Calculations on monoclinic Bi1 Ga1 Te1 in Cm with r²SCAN and r²SCAN+rVV10 yield a refractive index n for polarisation along θ = 48° from z, φ = 180° from x of 2.962, a refractive index n for polarisation along θ = 42° from z, φ = 0° from x of 2.972 and a n (E ∥ b) of 3.430. With DFT (r2SCAN), we obtain for orthorhombic Ga1 O4 Ta1 in Pnc2 a refractive index na (E ∥ a) of 2.178, a n (E ∥ b) of 2.212 and a refractive index for polarisation parallel to the c-axis of 2.116. Calculations on rhombohedral Ga7 S10 in R32 with DFT (r2SCAN) yield a refractive index for light polarized perpendicular to the c axis of 2.253 and a refractive index for polarisation parallel to the c-axis of 2.353. With DFT (r2SCAN), we obtain for orthorhombic Ag2 Ge1 S2 Se1 in Cmc21 a refractive index na (E ∥ a) of 2.681, a n (E ∥ b) of 2.788 and a refractive index for polarisation parallel to the c-axis of 2.949. Calculations on trigonal O6 Sr1 Te1 Ti1 in P312 with DFT (r2SCAN) yield a refractive index for light polarized perpendicular to the c axis of 2.031 and a refractive index for polarisation parallel to the c-axis of 1.725. Calculations on hexagonal K2 Se2 in P-62m with r²SCAN and r²SCAN+rVV10 yield a refractive index for light polarized perpendicular to the c axis of 1.712 and a refractive index for polarisation parallel to the c-axis of 2.093. With DFT (r2SCAN), we obtain for orthorhombic Mg2 N3 P1 in Cmc21 a refractive index na (E ∥ a) of 1.986, a n (E ∥ b) of 1.982 and a refractive index for polarisation parallel to the c-axis of 2.010. With DFT (r2SCAN), we obtain for monoclinic In2 Se5 in Cc a n (E ∥ b) of 2.710, a refractive index n for polarisation along θ = 17° from z, φ = 180° from x of 2.766 and a refractive index n for polarisation along θ = 73° from z, φ = 0° from x of 2.853. Calculations on tetragonal Cu4 La4 O4 S1 Se3 in P4mm with DFT (r2SCAN) yield a refractive index for light polarized perpendicular to the c axis of 2.715 and a refractive index for polarisation parallel to the c-axis of 2.508. Calculations on tetragonal Mo1 O8 Ti1 Y2 in I-4 with DFT (r2SCAN) yield a refractive index for light polarized perpendicular to the c axis of 2.171 and a refractive index for polarisation parallel to the c-axis of 2.100. With r²SCAN and r²SCAN+rVV10, we obtain for monoclinic Au1 Br1 F6 in P21 a refractive index n for polarisation along θ = 58° from z, φ = 180° from x of 1.494, a refractive index n for polarisation along θ = 32° from z, φ = 0° from x of 1.681 and a n (E ∥ b) of 1.851. With r²SCAN and r²SCAN+rVV10, we obtain for tetragonal Cd1 Mg1 Te2 in P-4m2 a refractive index for light polarized perpendicular to the c axis of 2.464 and a refractive index for polarisation parallel to the c-axis of 2.448. With r²SCAN and r²SCAN+rVV10, we obtain for tetragonal Al2 Se2 Te1 in I41md a refractive index for light polarized perpendicular to the c axis of 2.361 and a refractive index for polarisation parallel to the c-axis of 2.299. Calculations on chalcopyrite InGaP2 with DFT (r2SCAN) yield a refractive index for light polarized perpendicular to the c axis of 3.107 and a refractive index for polarisation parallel to the c-axis of 3.083. Calculations on triclinic LiC5H3O4N2·H2O in P1 with DFT (r2SCAN) yield a refractive index n for polarisation along θ = 69° from z, φ = −50° from x of 1.423, a refractive index n for polarisation along θ = 52° from z, φ = −158° from x of 1.718 and a refractive index n for polarisation along θ = 45° from z, φ = 61° from x of 1.762. With DFT (r2SCAN), we obtain for triclinic As1 O3 Sr1 in P1 a refractive index n for polarisation along θ = 89° from z, φ = −144° from x of 1.699, a refractive index n for polarisation along θ = 64° from z, φ = −53° from x of 1.739 and a refractive index n for polarisation along θ = 26° from z, φ = 125° from x of 1.751.